r²SCAN with HSE06 band edges predicts that N_Se in orthorhombic ordered MgSe₀.₈S₀.₂ (Immm) (Wyckoff position 4j (0.5, 0, 0.3)) (remark: further charges may be stable) has a (0/−1) level relative to the valence band maximum of 0.18 eV and a (0/−1) level's depth below the conduction band minimum of 2.52 eV. r²SCAN+rVV10 gives monoclinic C₁₂H₁₂Cl₄Cu₂N₆ (C2/c) a computed direct band gap of 1.27 eV.